Simulation summary

Q: What does optB88-vdW give for Cl₄PdRb₂ (P4/mmm) (in the K₂PdCl₄ lattice) (remark: doubtful)?
A: The harmonic mean of the directional hole effective masses is 2.587 m_0.

Q: What does r²SCAN+rVV10 give for C4H5IN4O2 (P-1)?
A: The theoretical smallest direct band-gap energy Eg,dir is 2.67 eV and the theoretical Eg^SOC is 2.41 eV.